We ran optPBE-vdW on rhombohedral potassium niobium oxide [No. 160] and found that its volume of the conventional unit cell (hexagonal axes) is 200.6 Å³ and its number of formula units Z is 3.

We ran SCAN+rVV10 on the Nb-Ir-Pt compound Nb$_6$IrPt [No. 200] and found that its conventional cell volume is 134.3 Å³ and its number of formula units Z is 1.

We ran GGA-PBEsol on CrP$_2$ (chromium diphosphide) [No. 187] and found that its cell volume V is 41.83 Å³ and its number of atoms in the cell is 3.

We ran GGA-PBEsol on the Ca-Au-Ag compound CaAu$_4$Ag$_2$ [No. 139] and found that its volume of the unit cell (14 atoms) is 265.3 Å³.

We ran SevenNet-l3i5 (machine-learned potential) on naquite (iron monosilicide) and found that its cell volume (8 atoms) is 88.12 Å³ and its volume per atom is 11.02 Å³.

When the Y-Sc-Mg compound YScMg$_2$ [No. 123] is calculated with r²SCAN, the volume of the conventional unit cell (4 atoms) is 102.3 Å³.

We ran PET-OMAD-S (machine-learned potential) on hafnium tin oxide (HfSnO$_4$) [No. 13] and found that its cell volume V is 165.5 Å³ and its number of atoms in the cell is 12.

We ran r2SCAN+U on CrO(OH) (chromium oxide hydroxide) [No. 31] and found that its unit-cell volume is 62.56 Å³ and its number of atoms in the cell is 8.

When Pb$_7$S$_2$Se$_2$Te$_3$ [No. 12] is calculated with optB88-vdW, the cell volume is 909.2 Å³ and the number of atoms in the cell is 28.

When ZnInBrCl2 [P21/m] is calculated with r2SCAN+rVV10, the unit cell volume is 272.3 Å³ and the number of atoms in the cell is 10.

We ran vdW-DF2 on the Ru-In compound RuIn$_3$ [No. 136] and found that its cell volume is 409.3 Å³, its number of atoms in the cell is 16 and its volume per atom is 25.58 Å³.

We ran DFT-LDA on Sn$_4$Ge$_3$Si$_5$ [No. 8] and found that its unit cell volume is 638.9 Å³ and its number of atoms in the cell is 24.